PBEsol predicts that H4CuO2Cl2 (C2/m) (remark: not the ground state) has a volume of the conventional unit cell of 227.0 Å³ and a number of formula units Z of 2.